DFT results

Crystal & Space group & Functional & Remark & Result \\
\hline
tetragonal MgNiH$_{2}$ & P4/mmm, tetragonal & DFT (r2SCAN) & - & unit cell volume (Z = 1) 33.68 Å³; volume per atom 8.420 Å³ \\
Al7NP6 & I-4m2 & DFT (PBEsol) & - & unit cell volume (Z = 2) 520.8 Å³ \\
MgSnO3 & I4/mcm & DFT (LDA) & - & unit cell volume 235.4 Å³; number of formula units Z 4 \\
L12 TiCo$_{3}$ & Pm$\bar{3}$m, cubic & MS-PBEl & doubtful & unit cell volume 46.83 Å³; number of atoms in the cell 4; volume per atom 11.71 Å³ \\
tetragonal AgCuGa$_{4}$ & P4/mmm, tetragonal & BEEF-vdW & - & unit cell volume 115.5 Å³; number of atoms in the cell 6 \\
hexagonal Mn$_{4}$CuC$_{2}$As & P$\bar{6}$m2, hexagonal & r2SCAN+rVV10 & - & unit cell volume (Z = 1) 88.93 Å³; volume per atom 11.12 Å³ \\
tetragonal La$_{2}$BiAs & P4/mmm, tetragonal & r2SCAN+D4 & - & unit cell volume 132.4 Å³; number of formula units Z 1 \\
C & R-3m & rev-vdW-DF2 & - & unit cell volume (hexagonal axes) 107.9 Å³; number of atoms in the cell 12 \\
orthorhombic CsTl$_{4}$BrF$_{4}$ & Cmmm, orthorhombic & r2SCAN+rVV10 & - & unit cell volume 491.8 Å³; number of formula units Z 2; volume per atom 24.59 Å³ \\
rhombohedral K$_{4}$IrO$_{6}$ & R$\bar{3}$c, rhombohedral & DFT (r2SCAN) & - & unit cell volume (hexagonal axes, 66 atoms) 1118 Å³ \\
tetragonal Mg$_{3}$ZnO$_{4}$ & P4/nmm, tetragonal & hybrid DFT (HSE06) & - & unit cell volume 150.5 Å³; number of formula units Z 2 \\
hexagonal TaTiCN & P$\bar{6}$m2, hexagonal & MS1 & - & unit cell volume (Z = 2) 85.88 Å³ \\
monoclinic KO$_{3}$ & P2$_{1}$, monoclinic & DFT (r2SCAN) & - & unit cell volume 125.0 Å³; number of formula units Z 2 \\
tetragonal Sr$_{5}$CaLi$_{4}$ & P4/mmm, tetragonal & DFT (r2SCAN) & - & unit cell volume (10 atoms) 410.0 Å³; volume per atom 41.00 Å³ \\
hexagonal TaNi$_{3}$ & P6$_{3}$/mmc, hexagonal & DFT (r2SCAN) & - & unit cell volume 95.83 Å³; number of formula units Z 2 \\
Fe4Co6NiPd5 & P-1 & EAM (force field) & doubtful: this method may have relaxed the cell to another structure than the given one & unit cell volume 199.9 Å³; number of atoms in the cell 16; volume per atom 12.50 Å³ \\
trigonal Ba$_{4}$Ni$_{5}$Ti$_{4}$O$_{20}$ & P3m1, trigonal & r2SCAN+U & - & unit cell volume (33 atoms) 394.3 Å³ \\
tetragonal GeSb$_{2}$Se$_{2}$Te$_{2}$ & I$\bar{4}$m2, tetragonal & DFT (LDA) & - & unit cell volume (Z = 2) 378.7 Å³; volume per atom 27.05 Å³ \\
trigonal NbWMo$_{2}$Se$_{8}$ & P3m1, trigonal & PBE+D3(BJ) & - & unit cell volume 240.4 Å³; number of formula units Z 1 \\
SrPtSb & P-6m2 & DFT (LDA) & - & unit cell volume 76.05 Å³; number of atoms in the cell 3; volume per atom 25.35 Å³ \\
La4Cu2O & I4/mmm & DFT (r2SCAN) & - & unit cell volume (14 atoms) 357.7 Å³ \\
orthorhombic CrNi$_{2}$Ga$_{2}$ & Cmmm, orthorhombic & DFT (r2SCAN) & - & unit cell volume (20 atoms) 246.2 Å³; volume per atom 12.31 Å³ \\
scheelite-type SrWO$_{4}$ & - & PET-OMAD-S (machine-learned potential) & - & unit cell volume (24 atoms) 346.1 Å³ \\
tetragonal Ta$_{2}$PtCu & P4/mmm, tetragonal & SevenNet-l3i5 (machine-learned potential) & - & unit cell volume (Z = 1) 64.58 Å³ \\
calcite-type InBO$_{3}$ & - & PET-OMAD-S (machine-learned potential) & - & unit cell volume (hexagonal axes) 315.2 Å³; number of atoms in the cell 30 \\
rhombohedral Mg$_{2}$TiGeO$_{6}$ & R3, rhombohedral & PET-OMAD-S (machine-learned potential) & - & unit cell volume (hexagonal axes) 300.0 Å³; number of formula units Z 3 \\
triclinic Cu$_{3}$AgBi$_{2}$O$_{8}$ & P$\bar{1}$, triclinic & DFT (PBEsol) & - & unit cell volume 166.5 Å³; number of formula units Z 1 \\
MgZn2F6 & P-31m & SevenNet-0 (machine-learned potential) & - & unit cell volume (Z = 1) 105.0 Å³; volume per atom 11.66 Å³ \\
Zr5Nb7N3 & P4/mmm & DFT (r2SCAN) & - & unit cell volume (15 atoms) 245.1 Å³ \\
tetragonal Pb$_{2}$OPo & P4/nmm, tetragonal & DFT (PBEsol) & - & unit cell volume 215.3 Å³; number of formula units Z 2; volume per atom 26.91 Å³ \\
CuHgPuO5 & C2/c & DFT (r2SCAN) & - & unit cell volume 481.9 Å³; number of formula units Z 4 \\
trigonal TiSi$_{2}$C$_{3}$ & P3m1, trigonal & TM & - & unit cell volume (Z = 1) 66.96 Å³ \\